First-principles data

SrMnWO6 (P-1, triclinic) by r2SCAN+U => ρ_calc 5.61 g cm⁻³, signed distance to the hull of all other phases (positive above) 65 meV/atom
CsYW2O8 (P-3m1) by r2SCAN => ρ_calc 4.616 g cm⁻³, mean NN distance 1.934 Å, cell parameter a 6.029 Å, cell length c 8.199 Å, average Y-site bond length (6 nearest neighbors) 2.243 Å
amorphous silicon strontium yttrium oxide (Sr/(Si+Sr+Y) = 0.31, Y/(Si+Sr+Y) = 0.11) by a learned potential => volumetric mass density 3.367 g cm⁻³, number density 67.312 atoms/nm³, mean cationic coordination number 5.180
amorphous Se-Sb-Te-Ge (21 at.% Sb, 17 at.% Te and 12 at.% Ge, balance Se) by r2SCAN+rVV10 (remark: a learned potential made the glass) => volumetric mass density 5.031 g cm⁻³, modulus of elasticity in tension 19.086 GPa, mean coordination 2.533, average distance between bonded atoms 2.580 Å, ΔE_form -0.135 eV per atom
CoRuNi16 (C2/m) by PBEsol => ρ_calc 9.569 g cm⁻³, mean NN distance 2.448 Å, cell parameter a 8.172 Å, b lattice parameter 7.397 Å, cell length c 6.977 Å, conventional unit-cell parameter β 115.2 deg
Sr2AlS3 (P-31m, trigonal) by r2SCAN => ρ_calc 3.13 g cm⁻³, signed distance to the hull of all other phases (positive above) 115 meV/atom, E_coh per atom 4.59 eV per atom
WNbGeSi3 (Cm, monoclinic) by r2SCAN => ρ_calc 8.335 g cm⁻³, mean NN distance 2.640 Å, cell parameter a 8.689 Å, b lattice parameter 3.271 Å, cell length c 6.552 Å, conventional unit-cell parameter β 111.9 deg
C8H10S4 (P21, monoclinic) by HSE06+D3 => ρ_calc 1.518 g cm⁻³, mean NN distance 1.226 Å, cell parameter a 6.198 Å, b lattice parameter 14.24 Å, cell length c 6.244 Å, conventional unit-cell parameter β 111.4 deg
B31 MnP by r2SCAN => ρ_calc 5.78 g cm⁻³, signed distance to the hull of all other phases (positive above) -44 meV/atom, E_coh per atom 3.87 eV per atom, Fermi-level density of states 0.47 per eV per atom [measured: density = 5.71 g/cm³]
FeCo4 (I4/m) by r2SCAN => ρ_calc 8.70 g cm⁻³, signed distance to the hull of all other phases (positive above) 7 meV/atom, E_coh per atom 4.80 eV per atom, Fermi-level density of states 0.73 per eV per atom
Ge3O5 (P21/c, monoclinic) by r2SCAN => ρ_calc 5.66 g cm⁻³, signed distance to the hull of all other phases (positive above) 33 meV/atom, E_coh per atom 4.90 eV per atom
Zr2SnO6 (P321, trigonal) by r2SCAN+rVV10 => ρ_calc 5.92 g cm⁻³, signed distance to the hull of all other phases (positive above) 84 meV/atom, E_coh per atom 6.71 eV per atom
CdZn3Sn4N8 (P-4, tetragonal) by r2SCAN+rVV10 => ρ_calc 6.70 g cm⁻³, signed distance to the hull of all other phases (positive above) 40 meV/atom, E_coh per atom 3.74 eV per atom
NiSb2O6 (P42/mnm) by r2SCAN+U+rVV10 => ρ_calc 6.63 g cm⁻³, signed distance to the hull of all other phases (positive above) -159 meV/atom
Rh5Ge3 (Pbam, orthorhombic) by r2SCAN => ρ_calc 10.72 g cm⁻³, signed distance to the hull of all other phases (positive above) 25 meV/atom, E_coh per atom 5.33 eV per atom, Fermi-level density of states 0.61 per eV per atom [measured: density = 10.6 g/cm³ (orthorhombic, pycnometry)]
Sc2PS (P4/mmm, tetragonal) by r2SCAN => ρ_calc 3.48 g cm⁻³, signed distance to the hull of all other phases (positive above) 2 meV/atom, Fermi-level density of states 0.34 per eV per atom